DFT results

tetragonal HfCoRu2B (P4/mmm) / DFT (r2SCAN) / mean Bader charge (Hf): 1.77 e / mean Bader charge (Co): -0.11 e / mean Bader charge (Ru): -0.65 e / mean Bader charge (B): -0.36 e